First-principles data

Crystal, Symmetry, Case, Functional, Remark, Result
Li₂SrGeS₄, I-42m, -, r²SCAN, -, field gradient Vzz (Li) 0.193 ×10²¹ V/m²; field gradient's asymmetry (Li) 0.00; quadrupole coupling size (Li) 0.187 MHz; highest NQR line (Li) 0.093 MHz; field gradient Vzz (Sr) -0.73 ×10²¹ V/m²; field gradient's asymmetry (Sr) 0.00
YRh₂Sn, Fm-3m, -, r²SCAN, -, absorption of a small sphere in water (400 to 700 nm) 14 μm²/μm³; absorption of a small sphere in water (700 to 1350 nm) 5.5 μm²/μm³
CaScPt₂, P4/mmm, -, PBEsol + SOC, -, phonon-limited resistivity at 300 K 9 μΩ cm
bixbyite In2O3, Ia-3, "Ag substituting for In (site 1 of 2), 1 in 16", SCAN+rVV10, -, net spin moment of the cell 2 μB; largest spin moment on one atom 0.747 μB
Sr₂NbMoO₆(11-1) slab, C2/m, "Sr₂O₂-terminated, with O beneath and, on the other side, O-terminated, with NbMoO₂ beneath", r²SCAN+U, -, mean surface energy 1.31 J/m²; filled surface states above valence top 0.51 eV; empty surface states below conduction bottom 0.14 eV; mean tensile surface stress averaged over directions 1.1 N/m
Sr₂LaSbO₆, P2₁/c, at 600 K, r²SCAN, -, frequency below which heat is carried (50%) 53 cm-1; frequency below which heat is carried (90%) 204 cm-1
ordered Zr₀.₅Ti₀.₅CoCuIn, P-4m2, -1.6% biaxial strain in the (110) plane, PET-MAD-S 1.6 (machine-learned potential), -, "energy relative to the unstrained cell 3.262 meV/atom; mean in-plane stress, positive in tension -2.200 GPa"
K₂MgCl₄, I4/mmm, -, r²SCAN+rVV10, without LO-TO splitting, top optical phonon 326 cm-1
Ca₂Zn, I4/mcm, -, r²SCAN, -, daylight through a 10 nm film 62 %; width of hyperbolic range 0.00 eV; mean interband ε2 from 800 to 2500 nm 24
CaRhAlSi2, I-4m2, -, r²SCAN, -, unscreened plasma energy of free electrons 4.09 eV; least unscreened plasma energy over polarisations 3.29 eV; lowest plasmon 17.00 eV; sunlight absorbed by an opaque piece 49 %; daylight through a 10 nm film 27 %; width of hyperbolic range 0.00 eV
VNi₂Pd₆, C2/m, -, r²SCAN, -, shear modulus 69.3 GPa; Young's modulus 184 GPa; Poisson ratio 0.33; density 10.8 g/cm³; hydrostatic bulk modulus 177 GPa; universal anisotropy index 1.0
Cu₂AlS₃, Cc, -, r²SCAN, -, nearest neighbours (Al–S) 2.25 Å; nearest neighbours (Cu–S) 2.25 Å
zircon-type TmPO₄, -, -, HSE06, 4f levels left out, calculated least direct gap 8.13 eV
MoAlB4, P6/mmm, -, r²SCAN, -, lowest optical phonon at the zone centre (negative if imaginary) 144.6 cm⁻¹
Nd₂Rh₃Al₉, Cmcm, -, r²SCAN, 4f moments left out, net moment 0.0 μB/atom
Cs₂MnO₄, Pnma, -, r²SCAN+U shifted to the HSE06 gap, -, calculated onset above band gap 0.12 eV; onset of direct absorption at 10 per μm 3.77 eV; direct absorption at 589 nm 1.2 per μm; efficiency of an ideal solar cell 0.5 μm thick by direct absorption 8.0 %
Cu₆MnSb₆SiF₄₂, R-3, -, HSE06, -, calculated band gap 0.8 eV
KSmF4, Pnma, -, r²SCAN, -, rms displacement along one axis at 0 K (K) 0.057 Å; rms displacement along one axis at 0 K (Sm) 0.032 Å; rms displacement along one axis at 0 K (F) 0.061 Å
C13H7Cl2FO2, P21, -, r²SCAN+rVV10, -, distance to the next valence band 0.06 eV
Rh₄ZnIn₃, P4/mmm, -, r²SCAN, -, elastic constant (C11) 258 GPa; elastic constant (C12) 136 GPa; elastic constant (C13) 137 GPa; elastic constant (C33) 265 GPa; elastic constant (C44) 90.3 GPa; elastic constant (C66) 94.2 GPa
Nb2Ni9Zn, P4/mmm, -, r²SCAN, -, quadrupole coupling size (Zn) 1.02 MHz; highest NQR line (Zn) 0.306 MHz
HfTiCu, I4mm, -, mBEEF, -, energy of formation -0.2 eV/atom
Sr₂Ni₄SnSb₃, P-4m2, -, r²SCAN, -, unscreened plasma energy of free electrons 4.30 eV; least unscreened plasma energy over polarisations 3.14 eV; lowest plasmon 14.09 eV; plasmonic quality −ε1/ε2 at 633 nm 0.33; sunlight absorbed by an opaque piece 45 %; daylight through a 10 nm film 48 %
hexagonal MoSe₂(0001) on a monoclinic PbTi₃O₇(001) substrate, -, -, r²SCAN+rVV10, -, work of separation 0.314 J/m²; shortest distance across 2.86 Å; interface dipole -0.101 eV
HgB2SnO6, R-3, -, RPA@r²SCAN, -, energy of formation -2.0 eV/atom
Pt₂Ag₅Au₅, C2/m, -, HSE06, -, calculated band gap 0.0 eV
Au3ScO6, P-1, -, HSE06, -, calculated band gap 2.5 eV
RbCdP, P6₃/mmc, -, r²SCAN+rVV10 shifted to the HSE06 gap, -, refractive index at 589 nm (across c) 3.11; refractive index at 589 nm (along c) 2.39
melt-quenched amorphous Ge₀.₁₅Te₀.₇₅Se₀.₁, -, -, r²SCAN with HSE06's shift, a learned potential made the glass, refractive index at 1550 nm 4.386
Pb₂AlTaO₆, Fm-3m, at 1.5 GPa, r²SCAN, without LO-TO splitting, top optical phonon 845 cm-1
NaGa₂VO₆, C2/c, -, r²SCAN, -, field gradient Vzz (Na) -0.89 ×10²¹ V/m²; field gradient's asymmetry (Na) 0.67; quadrupole coupling size (Na) 2.24 MHz; highest NQR line (Na) 1.20 MHz; field gradient Vzz (Ga) -4.95 ×10²¹ V/m²; field gradient's asymmetry (Ga) 0.37
LuMoO₄Br(01-1) slab, P-1, "O-terminated, with Br and Lu beneath, from the bulk band edges", HSE06, -, surface ionization energy 8.3 eV